Computed values

- La5RuSn2 [Pbam], (010) surface, 18.7 Å film: vdW-DF3-opt2 density of states within about 0.2 eV of the Fermi level 0.992 states/eV per atom
- tetragonal AlInTa₂ [No. 119], at the lattice parameters of Zr₂InAl: rev-vdW-DF2 density of states within about 0.2 eV of the Fermi level 0.831 states/eV per atom, mean Fermi velocity 3.544 10⁵ m/s
- tetragonal NiCoSi₂ [No. 99], at the lattice parameters of PtNiSi₂: AM05 density of states within about 0.2 eV of the Fermi level 0.640 states/eV per atom, mean Fermi velocity 2.623 10⁵ m/s, spin polarisation near the Fermi level -24.25 %, largest spin moment on one atom 0.121 μB
- rhombohedral Pt₄B(0001) surface [No. 166], t_film = 15.8 Å: GGA-PBEsol density of states within about 0.2 eV of the Fermi level 0.720 states/eV per atom
- hexagonal AlPd₂ [No. 194]: SCAN density of states within about 0.2 eV of the Fermi level 0.270 states/eV per atom
- rhombohedral MoTiS₄ [No. 160]: DFT-LDA density of states within about 0.2 eV of the Fermi level 0.314 states/eV per atom
- cubic RhRuTa₂ [No. 225]: LDA (VWN) density of states within about 0.2 eV of the Fermi level 1.504 states/eV per atom, mean Fermi velocity 3.258 10⁵ m/s
- Pd4Au [Immm], +1% biaxial strain in the (010) plane: HSEsol density of states within about 0.2 eV of the Fermi level 0.892 states/eV per atom, energy relative to the unstrained cell 0.673 meV/atom, mean in-plane stress, positive in tension 0.917 GPa
- trigonal Ga₂Au₂MgSr(101̄0) surface [No. 164], t_film = 11.6 Å: r²SCAN+SOC (remark: doubtful) density of states within about 0.2 eV of the Fermi level 0.469 states/eV per atom
- RuRhCoAl3 [P3m1]: r²SCAN+rVV10 density of states within about 0.2 eV of the Fermi level 0.218 states/eV per atom
- hexagonal AlNiSc [No. 194]: GGA-PBEsol density of states within about 0.2 eV of the Fermi level 0.562 states/eV per atom, shear modulus (Hill average) 48.75 GPa, Young's modulus (Hill average) 127.2 GPa, Drude plasma energy (mean over directions) 4.498 eV, Drude plasma energy (in the basal plane) 3.990 eV, Drude plasma energy (along c) 5.373 eV
- orthorhombic Co₅Zr [No. 65]: GGA-PBEsol density of states within about 0.2 eV of the Fermi level 0.902 states/eV per atom, spin polarisation near the Fermi level -45.02 %, shear modulus (Hill average) 89.84 GPa, Young's modulus (Hill average) 234.6 GPa, largest spin moment on one atom 1.377 μB, energy relative to the F-43m structure 54.82 meV/atom
- tetragonal Pt₃FeY₂Si₄ [No. 115]: vdW-DF-C09 density of states within about 0.2 eV of the Fermi level 0.423 states/eV per atom
- tetragonal ZnRhSc₂ [No. 123]: HSEsol density of states within about 0.2 eV of the Fermi level 0.303 states/eV per atom
- CrRuBr6 [C2/m]: DFT-LDA density of states within about 0.2 eV of the Fermi level 0.782 states/eV per atom, spin polarisation near the Fermi level -19.21 %, largest spin moment on one atom 3.300 μB
- Co2AsTe2, sheet: r²SCAN+D3(BJ) density of states within about 0.2 eV of the Fermi level 0.445 states/eV per atom
- orthorhombic Ru₂WNbTa₂ [No. 65], P = 10 GPa: HSE06 hybrid DFT density of states within about 0.2 eV of the Fermi level 0.363 states/eV per atom
- Ga₂Pd₂PtRh, (110) thin film, about 7 Å thick, orientation given in the ordered crystal's axes, with aluminum in place of the outermost gallium: HSE06 hybrid DFT density of states within about 0.2 eV of the Fermi level 0.374 states/eV per atom
- hexagonal AlCu₅(101̄0) surface [No. 189], t_film = 15.3 Å: HSE06 hybrid DFT density of states within about 0.2 eV of the Fermi level 0.257 states/eV per atom
- monoclinic Cu₂Te [No. 12]: r²SCAN+D3(BJ) density of states within about 0.2 eV of the Fermi level 0.225 states/eV per atom
- orthorhombic Mn₃B₄ [No. 71], -2.4% (100) biaxial strain, out-of-plane dimension fixed: GGA-PBEsol density of states within about 0.2 eV of the Fermi level 0.609 states/eV per atom, spin polarisation near the Fermi level 8.23 %, largest spin moment on one atom 1.421 μB, mean in-plane stress, positive in tension -18.21 GPa [expt.: unstrained Mn3B4 (Immm): ordered moment = 2.92 μB (powder, for Mn, Mn at 2(c) site, neutron diffraction)]
- NiRh3Co4 [P4mm], -1.5% uniaxial strain along [110]: GAM density of states within about 0.2 eV of the Fermi level 1.232 states/eV per atom, spin polarisation near the Fermi level -41.78 %, largest spin moment on one atom 1.917 μB
- hexagonal Sn₂Al₃RhSc₃(101̄0) surface [No. 189], t_film = 18.0 Å: optB86b-vdW density of states within about 0.2 eV of the Fermi level 0.433 states/eV per atom
- BaSb2O6 [P4/mmm]: LAK density of states within about 0.2 eV of the Fermi level 0.153 states/eV per atom
- hexagonal GaZnCu [No. 189], at the lattice parameters of IrZnGa: LAK (remark: doubtful) density of states within about 0.2 eV of the Fermi level 0.232 states/eV per atom
- hexagonal Co₃Si [No. 194], +1% strain applied along the [0001] axis: HSE06 hybrid DFT density of states within about 0.2 eV of the Fermi level 0.483 states/eV per atom, energy relative to the unstrained cell 1.383 meV/atom, uniaxial stress, positive in tension 4.655 GPa
- SrLaAgIn [F-43m], (110) surface, 8.2 Å film: GGA-PBEsol (remark: doubtful) density of states within about 0.2 eV of the Fermi level 0.842 states/eV per atom
- Ti5Si [R32], at 5 GPa: v2-sregTM density of states within about 0.2 eV of the Fermi level 0.868 states/eV per atom
- monoclinic Co₂Sc₂Mg₃ [No. 12], -2.4% strain applied along the [001] axis: vdW-DF density of states within about 0.2 eV of the Fermi level 0.683 states/eV per atom
- cubic InCu₄Ca [No. 216], -0.75% strain applied along the [001] axis: v2-sregTM density of states within about 0.2 eV of the Fermi level 0.469 states/eV per atom
- tetragonal Sn₄CoMn(100) surface [No. 97], t_film = 12.9 Å: GGA-PBEsol density of states within about 0.2 eV of the Fermi level 0.605 states/eV per atom, spin polarisation near the Fermi level -23.69 %, largest spin moment on one atom 3.171 μB
- tetragonal NiZrGe [No. 129], P = 10 GPa: r2SCAN meta-GGA density of states within about 0.2 eV of the Fermi level 0.464 states/eV per atom